According to SG4, Ca2Sc3Se6 (space group No. 12) has a cell volume V (22 atoms) of 516.1 Å³ and a volume per atom of 23.46 Å³. According to HSE06+D3(BJ), C10H16N2O3Se4 (space group C2/c) has a unit-cell volume of 1560 Å³ and a number of atoms in the cell of 140. According to PBEsol, W3MoO12 (space group No. 25) has a unit cell volume of 222.9 Å³ and a number of formula units Z of 1. At the SCAN level, B2AsBi (space group No. 115) shows a conventional cell volume of 67.69 Å³, a number of formula units Z of 1 and a volume per atom of 16.92 Å³. At the BEEF-vdW level, GeO (space group No. 29) shows a cell volume of 157.2 Å³ and a number of atoms in the cell of 8. At the PET-MAD-S 1.6 (machine-learned potential) level, RaSrSe2 (space group R-3m) shows a cell volume (hexagonal axes, 12 atoms) of 423.0 Å³. According to rev-vdW-DF2, hematite (Fe2O3) has a conventional cell volume (hexagonal axes) of 294.3 Å³ and a number of formula units Z of 6. According to OFR2, TiNbAl (space group No. 194) has a unit-cell volume of 98.56 Å³ and a number of formula units Z of 2.